* AgInTe2 (space group I-42d), +2.25% uniaxial strain along [110]: r2SCAN meta-GGA energy relative to the unstrained structure 2.054 meV/atom, uniaxial normal stress (compression negative) 0.857 GPa
* monoclinic Li₂CuSbS₄ (space group Pc), +2% biaxial strain in the (001) plane: CHGNet 0.3.0 (machine-learned potential) energy relative to the unstrained structure 1.696 meV/atom, half-trace of the in-plane stress tensor (compression negative) 0.665 GPa
* zinc-blende SiGe, +3% shear strain between [001] and [110]: vdW-DF-cx energy relative to the unstrained structure 4.160 meV/atom, tangential stress 2.035 GPa
* KRb3Li4Te4 (space group I4mm), -1.5% biaxial strain in the (001) plane: PET-MAD-S 1.6+D3(BJ) (machine-learned potential) energy relative to the unstrained structure 1.547 meV/atom, half-trace of the in-plane stress tensor (compression negative) -0.548 GPa
* orthorhombic Zr₃AlN (space group Cmcm), +0.8% biaxial strain in the (010) plane: SevenNet-0 (machine-learned potential) energy relative to the unstrained structure 1.113 meV/atom, half-trace of the in-plane stress tensor (compression negative) 1.246 GPa
* rhombohedral GeSbSe₃ (space group R3̄), -0.5% uniaxial strain along [1-100]: rVV10 energy relative to the unstrained structure 0.116 meV/atom, uniaxial normal stress (compression negative) -0.269 GPa
* trigonal Ge₃Sn₈C (space group P3m1), +3% biaxial strain in the (0001) plane, other dimensions held: GFN1-xTB (tight binding) (remark: doubtful: it relaxed to a cell whose proportions differ from the given one's by over 8%) energy relative to the unstrained structure 22.48 meV/atom, half-trace of the in-plane stress tensor (compression negative) 4.030 GPa
* tetragonal Y₂SiMoO₈ (space group I4̄), -1.2% biaxial strain in the (001) plane: r2SCAN+D3(BJ)-ATM energy relative to the unstrained structure 3.675 meV/atom, half-trace of the in-plane stress tensor (compression negative) -4.321 GPa
* monoclinic InAl₂GaSb₃As (space group Pm), -1% biaxial strain in the (001) plane: SG4 energy relative to the unstrained structure 1.885 meV/atom, half-trace of the in-plane stress tensor (compression negative) -1.018 GPa
* monoclinic Gd₂Mn₂O₇ (space group C2/m), -1.2% uniaxial strain along [100]: PET-OMat-S (machine-learned potential) energy relative to the unstrained structure 0.605 meV/atom, uniaxial normal stress (compression negative) -1.034 GPa
* tetragonal Ta₂Co (space group I4/mcm), -1% biaxial strain in the (001) plane: EAM (force field) energy relative to the unstrained structure 2.376 meV/atom, half-trace of the in-plane stress tensor (compression negative) -2.433 GPa
* tetragonal Ca₃LaFe₄C₄ (space group I4mm), -1.5% biaxial strain in the (100) plane, other dimensions held: SevenNet-0 (machine-learned potential) energy relative to the unstrained structure 2.534 meV/atom, half-trace of the in-plane stress tensor (compression negative) -1.675 GPa
* Pt5Ga3 (space group Pbam), -3% uniaxial strain along [001]: PET-MAD-S 1.6 (machine-learned potential) energy relative to the unstrained structure 3.841 meV/atom, uniaxial normal stress (compression negative) -2.644 GPa
* monoclinic NbAsP (space group C2/m), +1.2% shear strain between [001] and [010]: AM05 energy relative to the unstrained structure 0.819 meV/atom, tangential stress 1.311 GPa
* tetragonal Ba₂InO₃F (space group P4/nmm), +1% biaxial strain in the (001) plane: r2SCAN meta-GGA energy relative to the unstrained structure 1.708 meV/atom, half-trace of the in-plane stress tensor (compression negative) 1.551 GPa
* orthorhombic TaRh₂ (space group Cmmm), +1.5% biaxial strain in the (100) plane, other dimensions held: PET-MAD-S 1.6 (machine-learned potential) energy relative to the unstrained structure 10.28 meV/atom, half-trace of the in-plane stress tensor (compression negative) 7.228 GPa